First-principles data

hexagonal Ge1 Hf4 N2 Sn1 [P6̄m2]; r²SCAN; Im ε_inter at ħω = 3 eV: 15; Im ε_inter at ħω = 5 eV: 7.7
orthorhombic Ca₄Cu₄Si₃ (calcium copper silicide) [Cmcm]; r²SCAN; Im ε_inter at ħω = 3 eV: 8.3; Im ε_inter at ħω = 5 eV: 6.6
tetragonal V₈Rh intermetallic [I4/mmm]; r²SCAN; Im ε_inter at ħω = 3 eV: 25; Im ε_inter at ħω = 5 eV: 9.3
orthorhombic Ba₃Rh₂Ga₉ intermetallic [Immm]; r²SCAN; Im ε_inter at ħω = 3 eV: 11; Im ε_inter at ħω = 5 eV: 7.2
orthorhombic Au₅CdAl₂ intermetallic [Immm]; r²SCAN; Im ε_inter at ħω = 0.5 eV: 64; Im ε_inter at ħω = 0.75 eV: 43; Im ε_inter at ħω = 1 eV: 34; Im ε_inter at ħω = 1.25 eV: 31; Im ε_inter at ħω = 1.5 eV: 31; Im ε_inter at ħω = 2 eV: 12
orthorhombic LaPdCu₂Ga₂ intermetallic [Cmmm]; r²SCAN; Im ε_inter at ħω = 3 eV: 12; Im ε_inter at ħω = 5 eV: 8.1
monoclinic CoRh₂Te₆ (cobalt rhodium telluride) [C2/m]; r2SCAN+rVV10; Im ε_inter at ħω = 3 eV: 12; Im ε_inter at ħω = 5 eV: 5.6
tetragonal Cu2 Ga2 Ni1 Pd1 Ti2 [P4̄m2]; r²SCAN; Im ε_inter at ħω = 3 eV: 14; Im ε_inter at ħω = 5 eV: 10
tetragonal NiRhIn₂ intermetallic [P4/mmm]; r²SCAN; Im ε_inter at ħω = 0.5 eV: 46; Im ε_inter at ħω = 0.75 eV: 34; Im ε_inter at ħω = 1 eV: 22; Im ε_inter at ħω = 1.25 eV: 13; Im ε_inter at ħω = 1.5 eV: 13; Im ε_inter at ħω = 2 eV: 11
rhombohedral MgPt₃O₈ (magnesium platinum oxide) [R3̄m]; r2SCAN+rVV10; Im ε_inter at ħω = 3 eV: 2.6; Im ε_inter at ħω = 5 eV: 10
tetragonal Sc₂NbNi₉ intermetallic [P4/mmm]; r²SCAN; Im ε_inter at ħω = 3 eV: 23; Im ε_inter at ħω = 5 eV: 8.0
orthorhombic Eu₃Rh₈B₆ (europium rhodium boride) [Fmmm]; r²SCAN; Im ε_inter at ħω = 3 eV: 12; Im ε_inter at ħω = 5 eV: 7.4
Sc2MgZn16 [R3m]; r²SCAN; Im ε_inter at ħω = 0.5 eV: 110; Im ε_inter at ħω = 0.75 eV: 66; Im ε_inter at ħω = 1 eV: 36; Im ε_inter at ħω = 1.25 eV: 31; Im ε_inter at ħω = 1.5 eV: 30; Im ε_inter at ħω = 2 eV: 28
orthorhombic CaAg₂Ga₅ intermetallic [Immm]; r²SCAN; Im ε_inter at ħω = 0.5 eV: 70; Im ε_inter at ħω = 0.75 eV: 41; Im ε_inter at ħω = 1 eV: 50; Im ε_inter at ħω = 1.25 eV: 52; Im ε_inter at ħω = 1.5 eV: 45; Im ε_inter at ħω = 2 eV: 31
tetragonal Ca₄PtAg intermetallic [P4/mmm]; r²SCAN; Im ε_inter at ħω = 0.5 eV: 24; Im ε_inter at ħω = 0.75 eV: 32; Im ε_inter at ħω = 1 eV: 25; Im ε_inter at ħω = 1.25 eV: 26; Im ε_inter at ħω = 1.5 eV: 26; Im ε_inter at ħω = 2 eV: 12
hexagonal SrPd₃CuB (strontium palladium copper boride) [P6/mmm]; r²SCAN; Im ε_inter at ħω = 0.5 eV: 55; Im ε_inter at ħω = 0.75 eV: 30; Im ε_inter at ħω = 1 eV: 22; Im ε_inter at ħω = 1.25 eV: 15; Im ε_inter at ħω = 1.5 eV: 14; Im ε_inter at ħω = 2 eV: 23